Task: estimate the r²SCAN+U result for tetragonal Zn3CoFe8O16 (#115).
Answer: cell volume V (Z = 1) 301.8 Å³

Task: estimate the r²SCAN+rVV10 result for monoclinic Cd(C6H4N5)2·2H2O (#14).
Answer: cell volume V (74 atoms) 706.0 Å³

Task: estimate the MACE-MPA-0 (machine-learned potential) result for orthorhombic K2TaVO6 (#38).
Answer: cell volume V 258.2 Å³ and number of formula units Z 2

Q: What does r²SCAN+U+rVV10 give for Na3Mn2Cl8 (P-1)?
A: The cell volume V is 594.9 Å³ and the number of formula units Z is 2.

Task: estimate the PET-OMat-S (machine-learned potential) result for orthorhombic HfV4Mo (#65).
Answer: cell volume V (12 atoms) 182.9 Å³

Task: estimate the r²SCAN result for triclinic K2U3O8(SeO3)2 (#2).
Answer: cell volume V 363.9 Å³ and number of formula units Z 1

Q: What does r²SCAN give for Sc12GaAl3 (P4/mmm)?
A: The cell volume V is 347.4 Å³ and the number of formula units Z is 1.

Task: estimate the CHGNet 0.3.0 (machine-learned potential) result for orthorhombic Tl2MnFCl3 (#71) (remark: not the ground state).
Answer: cell volume V (14 atoms) 371.0 Å³

Q: What does WC give for tetragonal Zn2SnTe4 (#82)?
A: The cell volume V (14 atoms) is 428.3 Å³.

Q: What does SCAN give for SrRuO3 (Imma) (remark: doubtful)?
A: The cell volume V is 240.1 Å³, the number of formula units Z is 4 and the volume per atom is 12.00 Å³.

Q: What does rev-vdW-DF2 give for alpha-germanium selenide (#62)?
A: The cell volume V is 187.6 Å³, the number of atoms in the cell is 8 and the volume per atom is 23.45 Å³.

Q: What does r²SCAN+rVV10 give for monoclinic InPS4 (#12)?
A: The cell volume V (24 atoms) is 546.7 Å³ and the volume per atom is 22.78 Å³.